AgCuInGaSe4 (space group I-4); GW (G0W0@r2SCAN); quasiparticle weight at valence top 0.68; quasiparticle weight at conduction bottom 0.74
cubic CaLu2O4 (space group Fd-3m); GW (G0W0@r2SCAN); quasiparticle weight at valence top 0.77; quasiparticle weight at conduction bottom 0.85
monoclinic ordered AgInSe0.5S1.5 (space group C2); GW (G0W0@r2SCAN); quasiparticle weight at valence top 0.75; quasiparticle weight at conduction bottom 0.79
monoclinic K2Cd2O3 (space group P2_1/c); GW (G0W0@r2SCAN); quasiparticle weight at valence top 0.72; quasiparticle weight at conduction bottom 0.80; calculated band gap with spin-orbit coupling 2.15 eV; calculated least direct gap with spin-orbit coupling 2.15 eV
Cd3ZnO4 (space group P-43m); GW (G0W0@HSE06); quasiparticle weight at valence top 0.75; quasiparticle weight at conduction bottom 0.82
trigonal CaIr2O6 (space group P-31m); GW (G0W0@r2SCAN); quasiparticle weight at valence top 0.65; quasiparticle weight at conduction bottom 0.63
SrAgAs (space group P63/mmc); GW (G0W0@HSE06); quasiparticle weight at valence top 0.72; quasiparticle weight at conduction bottom 0.73